* Sc7Ti (space group P-6m2): PET-OMAD-S (machine-learned potential) mean linear thermal expansion coefficient at 300 K 8.748 10⁻⁶/K, mean Grüneisen parameter at 300 K 0.786, heat capacity at constant pressure at 300 K 190.96 J/(mol K), entropy at 298.15 K 267.76 J/(mol K)
* CaCo2O6 (space group P-31m): PBEsol+DMFT electronic heat capacity coefficient γ 89.352 mJ/(mol K²)
* Co3Cu (space group R-3m): r2SCAN meta-GGA energy above hull 71 meV/atom, cohesive energy 4.45 eV/atom, states at Fermi level 0.70 per eV per atom, unenhanced Sommerfeld coefficient 6.60 mJ/(mol K²), density 9.11 g/cm³
* LaAuBi (space group R-3m): r2SCAN+rVV10 energy above hull 59 meV/atom, cohesive energy 4.45 eV/atom, states at Fermi level 0.26 per eV per atom, unenhanced Sommerfeld coefficient 1.86 mJ/(mol K²), density 10.42 g/cm³, formation energy with spin-orbit coupling -0.908 eV/atom
* Zr3NbSi4 (space group Pm): PBEsol+DMFT electronic heat capacity coefficient γ 9.096 mJ/(mol K²)
* Na3HgF6 (space group R3): r2SCAN meta-GGA energy above hull 49 meV/atom, cohesive energy 3.17 eV/atom, states at Fermi level 0.87 per eV per atom, unenhanced Sommerfeld coefficient 20.6 mJ/(mol K²), density 4.47 g/cm³, formation energy with spin-orbit coupling -2.280 eV/atom
* Cu7Mn11O24 (space group C2/m): r2SCAN+U energy above hull 30 meV/atom, states at Fermi level 0.20 per eV per atom, unenhanced Sommerfeld coefficient 19.7 mJ/(mol K²), density 5.45 g/cm³
* Ta2VTe6 (space group C2/m): r2SCAN+rVV10 energy above hull 32 meV/atom, cohesive energy 4.51 eV/atom, states at Fermi level 0.26 per eV per atom, unenhanced Sommerfeld coefficient 5.49 mJ/(mol K²), density 7.76 g/cm³, formation energy with spin-orbit coupling -0.434 eV/atom
* VMo3Rh6 (space group P21/m): r2SCAN meta-GGA energy above hull 19 meV/atom, cohesive energy 5.69 eV/atom, states at Fermi level 0.68 per eV per atom, unenhanced Sommerfeld coefficient 16.0 mJ/(mol K²), density 11.26 g/cm³
* Y2CuSi (space group P21/m): r2SCAN meta-GGA energy above hull 17 meV/atom, cohesive energy 4.79 eV/atom, states at Fermi level 0.51 per eV per atom, unenhanced Sommerfeld coefficient 4.80 mJ/(mol K²), density 5.08 g/cm³
* brownmillerite Sr2In2O5: r2SCAN meta-GGA isochoric heat capacity (50 K) 43.2 J/(mol K), isochoric heat capacity (100 K) 100.8 J/(mol K), isochoric heat capacity (200 K) 162.0 J/(mol K), isochoric heat capacity (298 K) 189.0 J/(mol K), isochoric heat capacity (600 K) 214.2 J/(mol K), isochoric heat capacity (1000 K) 220.5 J/(mol K)
* trichromium silicide (Cr3Si) (space group Fm-3m): PBEsol+DMFT electronic heat capacity coefficient γ 16.460 mJ/(mol K²)
* Zr2Mn5B4 (space group Fmmm): r2SCAN meta-GGA energy above hull 226 meV/atom, cohesive energy 5.11 eV/atom, states at Fermi level 0.45 per eV per atom, unenhanced Sommerfeld coefficient 11.7 mJ/(mol K²), density 6.56 g/cm³
* BaPtIn3 (space group P4/nmm): r2SCAN meta-GGA energy above hull 0.0 meV/atom, cohesive energy 3.68 eV/atom, states at Fermi level 0.53 per eV per atom, unenhanced Sommerfeld coefficient 6.20 mJ/(mol K²), density 8.33 g/cm³, formation energy with spin-orbit coupling -0.689 eV/atom
* Y5Si2B8 (space group P4/mbm): r2SCAN meta-GGA energy above hull 0.0 meV/atom, cohesive energy 6.04 eV/atom, states at Fermi level 0.29 per eV per atom, unenhanced Sommerfeld coefficient 10.2 mJ/(mol K²), density 4.59 g/cm³
* La2PtZn (space group Amm2): r2SCAN meta-GGA energy above hull 37 meV/atom, cohesive energy 4.53 eV/atom, states at Fermi level 0.77 per eV per atom, unenhanced Sommerfeld coefficient 7.28 mJ/(mol K²), density 8.48 g/cm³, formation energy with spin-orbit coupling -0.767 eV/atom